According to HSEsol, Ga27As26N (P1, #1) has a calculated band gap Eg of 1.10 eV.
According to r²SCAN, Ti3NiSi3 (C2/m) has a L* value of 75, a redness (a*) of 2, a colour coordinate b* of 1 and a C* value in CIELAB color space of 2.